Simulation summary

When CsGa(NH2)F3 (space group P212121) is calculated with HSE06 hybrid DFT, the net moment per formula unit is 0.00 μB.
We ran PBE+U on GdEu2Rh7B2 (space group P63/mmc) (remark: another spin order may be lower) and found that its total magnetic moment is 21.17 μB/formula unit.
When ThOSe (space group P213) is calculated with DFT (PBE), the total spin moment is 0.00 μB per formula unit.
We ran r2SCAN+rVV10 on AcF3 (space group P63/mmc) and found that its total spin moment per formula unit is 0.00 μB.
When TiTe3 (space group P21/m) is calculated with rev-vdW-DF2, the net moment is 0.00 μB/formula unit.
When Cu2Ti2O5 (space group C2) is calculated with r2SCAN meta-GGA, the total magnetic moment is 0.00 μB/formula unit.
We ran r2SCANh on Mo2O3 (space group Pbcn) and found that its magnetic moment per formula unit is 0.00 μB.
When NaSbS2 (space group Pc) is calculated with rev-vdW-DF2, the total magnetic moment per formula unit is 0.00 μB.
When Bi2GeS4 (space group Pnma) is calculated with r2SCAN meta-GGA, the magnetic moment per formula unit is 0.00 μB.
We ran r2SCAN meta-GGA on Y2Co2Sn (space group P2/m) (remark: another spin order may be lower) and found that its total spin moment is 2.06 μB/formula unit.
We ran r2SCANh on LiHCl2 (space group Pmn21) and found that its magnetic moment is 0.00 μB per formula unit.
We ran r2SCAN meta-GGA on Pu2TcPt3Si4 (space group P-4m2) and found that its total magnetic moment is 0.00 μB per formula unit.
When TbCu4Ga (space group Cmmm) is calculated with r2SCAN meta-GGA (remark: 4f moments left out), the total magnetic moment per formula unit is 0.00 μB.
We ran r2SCAN+rVV10 on CaSn2P2 (space group P63/mmc) and found that its net moment is 0.00 μB/formula unit.
We ran r2SCAN meta-GGA on Ba2YNi3O7 (space group Pmmm) (remark: other calculations of this phase find no net moment) and found that its magnetic moment is 4.97 μB/formula unit.
We ran r2SCAN meta-GGA on ScAlN2 (space group R-3m) and found that its net magnetic moment is 0.00 μB per formula unit.
When Mg4HgSiB4 (space group P-6m2) is calculated with r2SCAN meta-GGA, the total magnetic moment is 0.00 μB per formula unit.
When Hf4Os3Ir (space group Im-3m) is calculated with r2SCAN meta-GGA (remark: the magnetic order is undecided), the total spin moment per formula unit is 0.12 μB.
We ran r2SCAN meta-GGA on Mg5Pt6Hg (space group P4/mmm) and found that its magnetic moment is 0.00 μB per formula unit.
When Hf2MoCr3 (space group R-3m) is calculated with r2SCAN+rVV10, the total magnetization is 0.00 μB per formula unit.
We ran r2SCAN+rVV10 on Tl2SrO4 (space group Fd-3m) and found that its total spin moment per formula unit is 0.00 μB.
We ran RPBE on A15 V3Ga (space group Pm-3n) (remark: other calculations of this phase find no net moment) and found that its total magnetization is 0.54 μB per formula unit.
We ran r2SCAN meta-GGA on LiSb (space group P4/mmm) and found that its net moment per formula unit is 0.00 μB.
We ran r2SCAN+U on Cu3Mo2O8(OH)2 (space group P-1) (remark: the magnetic order is undecided) and found that its total magnetic moment per formula unit is 3.00 μB.
We ran HSE06 hybrid DFT on Os2AlInO8 (space group P-1) (remark: doubtful; another spin order may be lower) and found that its net magnetic moment is 2.00 μB per formula unit.
We ran r2SCAN+U on ScTiO3 (space group Cc) and found that its magnetic moment per formula unit is 0.00 μB.
We ran PBEsol+SOC on Ti2Te3 (space group R-3m) (remark: another spin order may be lower) and found that its magnetic moment per formula unit is 1.64 μB.
When Ba2Pb (space group Pnma) is calculated with r2SCAN+rVV10, the total spin moment is 0.00 μB/formula unit.
When Ca4Te3S (space group P-4m2) is calculated with r2SCAN+rVV10, the total magnetic moment is 0.00 μB/formula unit.
When BaSn(PO4)2 (space group C2/m) is calculated with r2SCAN+rVV10, the total spin moment is 0.00 μB/formula unit.
When Na5NpO6 (space group C2/m) is calculated with r2SCAN meta-GGA, the total spin moment per formula unit is 0.00 μB.
When In3Sn (space group Pm-3m) is calculated with r2SCAN meta-GGA, the total magnetization is 0.00 μB per formula unit.